{"formula": "melt-quenched amorphous In₂O₃-Al₂O₃-ZnO (29.4 mol% Al₂O₃ and 16.5 mol% ZnO, balance In₂O₃)", "xc": "r2SCAN+rVV10", "remark": "a learned potential made the glass; this method failed its lab check; its conductivities tend to be low", "κAF at 300 K [W/mK]": 0.771, "thermal diffusivity α at 300 K [mm²/s]": 0.312}
{"formula": "amorphous Hf80Ta15Zr5 oxide", "xc": "r2SCAN+rVV10", "remark": "a learned potential made the glass; this method failed its lab check; its conductivities tend to be low", "κAF at 300 K [W/mK]": 0.844, "thermal diffusivity α at 300 K [mm²/s]": 0.331}
{"formula": "melt-quenched amorphous Al₂O₃-doped ZrO₂ (17.6 mol% Al₂O₃)", "xc": "r2SCAN+rVV10", "remark": "a learned potential made the glass; this method failed its lab check; its conductivities tend to be low", "κAF at 300 K [W/mK]": 1.06, "thermal diffusivity α at 300 K [mm²/s]": 0.421}
{"formula": "amorphous Si56Mg32Al12 oxide", "xc": "r2SCAN+rVV10", "remark": "a learned potential made the glass; this method failed its lab check; its conductivities tend to be low", "κAF at 300 K [W/mK]": 1.03, "thermal diffusivity α at 300 K [mm²/s]": 0.491}
{"formula": "melt-quenched amorphous In₂O₃-SnO₂-GeO₂ (35.1 mol% In₂O₃ and 16.2 mol% GeO₂, balance SnO₂)", "xc": "r2SCAN+rVV10", "remark": "a learned potential made the glass; this method failed its lab check; its conductivities tend to be low", "κAF at 300 K [W/mK]": 0.764, "thermal diffusivity α at 300 K [mm²/s]": 0.311}
{"formula": "melt-quenched amorphous Ge₂₄S₁₆Se₆₀", "xc": "r2SCAN+rVV10", "remark": "a learned potential made the glass; this method failed its lab check; its conductivities tend to be low", "κAF at 300 K [W/mK]": 0.132, "thermal diffusivity α at 300 K [mm²/s]": 0.105}
{"formula": "melt-quenched amorphous SiO₂-Al₂O₃-MgO (22 mol% Al₂O₃ and 9.8 mol% MgO, balance SiO₂)", "xc": "r2SCAN+rVV10", "remark": "a learned potential made the glass; this method failed its lab check; its conductivities tend to be low", "κAF at 300 K [W/mK]": 1.01, "thermal diffusivity α at 300 K [mm²/s]": 0.514}
{"formula": "melt-quenched amorphous Si₀.₉₂Ge₀.₀₈O₂", "xc": "r2SCAN+rVV10", "remark": "a learned potential made the glass; the cells have voids; this method failed its lab check; its conductivities tend to be low", "κAF at 300 K [W/mK]": 0.882, "thermal diffusivity α at 300 K [mm²/s]": 0.536}
{"formula": "melt-quenched amorphous Al₀.₅Si₀.₅OxNy (N/(N+O) = 0.5)", "xc": "r2SCAN+rVV10", "remark": "a learned potential made the glass; this method failed its lab check; its conductivities tend to be low", "κAF at 300 K [W/mK]": 1.35, "thermal diffusivity α at 300 K [mm²/s]": 0.615}
{"formula": "amorphous Ge55Ta45 oxide", "xc": "r2SCAN+rVV10", "remark": "a learned potential made the glass; this method failed its lab check; its conductivities tend to be low", "κAF at 300 K [W/mK]": 0.619, "thermal diffusivity α at 300 K [mm²/s]": 0.291}
{"formula": "melt-quenched amorphous HfOxNy (N/(N+O) = 0.48)", "xc": "r2SCAN+rVV10", "remark": "a learned potential made the glass; this method failed its lab check; its conductivities tend to be low", "κAF at 300 K [W/mK]": 0.844, "thermal diffusivity α at 300 K [mm²/s]": 0.342}
{"formula": "amorphous Ge19Se81", "xc": "r2SCAN+rVV10", "remark": "a learned potential made the glass; this method failed its lab check; its conductivities tend to be low", "κAF at 300 K [W/mK]": 0.129, "thermal diffusivity α at 300 K [mm²/s]": 0.102}
{"formula": "melt-quenched amorphous HfO₂-Y₂O₃-SiO₂ (15.6 mol% Y₂O₃ and 11.6 mol% SiO₂, balance HfO₂)", "xc": "r2SCAN+rVV10", "remark": "a learned potential made the glass; this method failed its lab check; its conductivities tend to be low", "κAF at 300 K [W/mK]": 0.801, "thermal diffusivity α at 300 K [mm²/s]": 0.327}
{"formula": "melt-quenched amorphous As₆Ga₃₀Te₆₄", "xc": "r2SCAN+rVV10", "remark": "a learned potential made the glass; this method failed its lab check; its conductivities tend to be low", "κAF at 300 K [W/mK]": 0.143, "thermal diffusivity α at 300 K [mm²/s]": 0.118}
{"formula": "melt-quenched amorphous SiO₂-B₂O₃-P₂O₅ (24.8 mol% B₂O₃ and 21.2 mol% P₂O₅, balance SiO₂)", "xc": "r2SCAN+rVV10", "remark": "a learned potential made the glass; this method failed its lab check; its conductivities tend to be low", "κAF at 300 K [W/mK]": 0.741, "thermal diffusivity α at 300 K [mm²/s]": 0.423}
{"formula": "melt-quenched amorphous TiO₂-Bi₂O₃-Nb₂O₅ (26.5 mol% Bi₂O₃ and 6 mol% Nb₂O₅, balance TiO₂)", "xc": "r2SCAN+rVV10", "remark": "a learned potential made the glass; this method failed its lab check; its conductivities tend to be low", "κAF at 300 K [W/mK]": 0.786, "thermal diffusivity α at 300 K [mm²/s]": 0.330}